ordered Hf0.75Zr0.25Ir3 [P4/mmm, tetragonal] | DFT (r2SCAN) | mean Hf Bader volume: 10.8 Å³ | mean Zr Bader volume: 10.9 Å³ | mean Ir Bader volume: 16.9 Å³
LaRuIn [Pnma] | DFT (r2SCAN) | mean La Bader volume: 22.3 Å³ | mean Ru Bader volume: 24.3 Å³ | mean In Bader volume: 22.2 Å³
Ta2NbIr3 [Imma, orthorhombic] | DFT (r2SCAN) | mean Ta Bader volume: 12.4 Å³ | mean Nb Bader volume: 13.1 Å³ | mean Ir Bader volume: 19.2 Å³
NiPdCuZn [F-43m, cubic] | DFT (r2SCAN) | mean Ni Bader volume: 11.9 Å³ | mean Pd Bader volume: 15.8 Å³ | mean Cu Bader volume: 11.1 Å³ | mean Zn Bader volume: 10.9 Å³
NaSr2LaTi4O12 [P-42m, tetragonal] | DFT (r2SCAN) | mean Na Bader volume: 8.5 Å³ | mean Sr Bader volume: 15.3 Å³ | mean La Bader volume: 17.3 Å³ | mean Ti Bader volume: 6.7 Å³ | mean O Bader volume: 12.7 Å³
Ba3CuRu2O9 [C2/m] | r²SCAN+U | mean Ba Bader volume: 20.7 Å³ | mean Cu Bader volume: 8.8 Å³ | mean Ru Bader volume: 9.8 Å³ | mean O Bader volume: 11.8 Å³
MgIrAs [P-62m, hexagonal] | DFT (r2SCAN) | mean Mg Bader volume: 5.5 Å³ | mean Ir Bader volume: 21.9 Å³ | mean As Bader volume: 20.7 Å³
Rb2HgMnBr6 [C2/m, monoclinic] | r²SCAN+U+rVV10 | mean Rb Bader volume: 29.3 Å³ | mean Hg Bader volume: 20.9 Å³ | mean Mn Bader volume: 12.1 Å³ | mean Br Bader volume: 36.8 Å³
MnC6O2N6H8 [C2/m] | r²SCAN+rVV10 | mean Mn Bader volume: 9.7 Å³ | mean C Bader volume: 8.4 Å³ | mean O Bader volume: 15.0 Å³ | mean N Bader volume: 19.3 Å³ | mean H Bader volume: 5.6 Å³
CaCo3P2 [C2/m, monoclinic] | DFT (r2SCAN) | mean Ca Bader volume: 12.6 Å³ | mean Co Bader volume: 11.4 Å³ | mean P Bader volume: 17.3 Å³